Calculated properties

| Formula | Space group | Method | Net magnetic moment [μB per atom] |
|---|---|---|---|
| Cu2Mn(PO4)2 | P1 | r2SCAN+U | 0.00 |
| tetragonal RbOsO4 | I4_1/a | DFT (r2SCAN) | 0.00 |
| K2SrPuF8 | I-4m2 | r2SCAN+U | 0.33 |
| trigonal Sr3HfMn2O9 | P-3m1 | SCAN0 | 0.00 |